Calculated properties

r²SCAN run on rhombohedral LaRhF₆ (#148) finished: Pugh's ductility index (B/G) = 1.62, longitudinal speed of sound = 2.61 km/s, vt = 1.52 km/s, mean sound speed = 1.68 km/s, ΘD = 201 K, κL,min = 0.50 W/(m·K)
r²SCAN+U run on trigonal AgCoScF₆ (#163) finished: Pugh's ductility index (B/G) = 3.38, longitudinal speed of sound = 4.15 km/s, vt = 1.91 km/s, mean sound speed = 2.15 km/s, ΘD = 264 K, κL,min = 0.75 W/(m·K)
r²SCAN run on double perovskite NaBa₂IO₆ finished: Pugh's ductility index (B/G) = 1.63, longitudinal speed of sound = 5.17 km/s, vt = 3.01 km/s, mean sound speed = 3.34 km/s, ΘD = 407 K, κL,min = 1.0 W/(m·K)
r²SCAN run on HfZrV4 (F222) (remark: metallic, and in good metals electrons carry most of the heat) finished: Pugh's ductility index (B/G) = 3.35, longitudinal speed of sound = 4.55 km/s, vt = 2.10 km/s, mean sound speed = 2.37 km/s, ΘD = 274 K, κL,min = 0.74 W/(m·K); vs lab value: Hf0.5Zr0.5V2 (alloy, Laves phase, Fd-3m): Debye temperature 197 K (calorimetric)
r²SCAN run on Zr3Ru2Cu (P4/mmm) (remark: metallic, and in good metals electrons carry most of the heat) finished: Pugh's ductility index (B/G) = 2.40, longitudinal speed of sound = 5.45 km/s, vt = 2.82 km/s, mean sound speed = 3.16 km/s, ΘD = 363 K, κL,min = 0.92 W/(m·K)
r²SCAN run on rhombohedral YMn₄S₈ (#166) (remark: metallic, and in good metals electrons carry most of the heat) finished: Pugh's ductility index (B/G) = 1.90, longitudinal speed of sound = 4.99 km/s, vt = 2.77 km/s, mean sound speed = 3.09 km/s, ΘD = 333 K, κL,min = 0.77 W/(m·K)
r²SCAN run on tetragonal RhCu₆Au (#123) (remark: metallic, and in good metals electrons carry most of the heat) finished: Pugh's ductility index (B/G) = 3.21, longitudinal speed of sound = 4.68 km/s, vt = 2.19 km/s, mean sound speed = 2.47 km/s, ΘD = 316 K, κL,min = 0.93 W/(m·K)
r²SCAN run on hexagonal Ag₂ZnAl₃ (#194) (remark: metallic, and in good metals electrons carry most of the heat) finished: Pugh's ductility index (B/G) = 3.81, longitudinal speed of sound = 4.58 km/s, vt = 2.02 km/s, mean sound speed = 2.28 km/s, ΘD = 269 K, κL,min = 0.75 W/(m·K)